Simulation summary

At the r²SCAN level, Zr2Ti4C3Sb3 (space group C2/c) shows a DOS at the Fermi level (SOC included) of 0.58 per eV per atom.
According to r²SCAN, La$_{6}$CoSn$_{2}$ (space group Fm-3m) has a DOS at the Fermi level (SOC included) of 0.64 per eV per atom.
According to r²SCAN, MnPt$_{2}$Al$_{4}$ (space group R-3m) has a DOS at the Fermi level (SOC included) of 0.25 per eV per atom and an atomization energy per atom with SOC of 4.86 eV/atom.
According to r²SCAN, CaLaPdSn2 (space group C2/m) has a DOS at the Fermi level (SOC included) of 0.43 per eV per atom.